4H-SiC–Al0.6Ga0.4O1.5 interface by r2SCAN with hybrid band edges (remark: a learned potential made the glass; this method failed a lab check: barrier for electrons) -> conduction band offset (barrier for electrons) -0.139 eV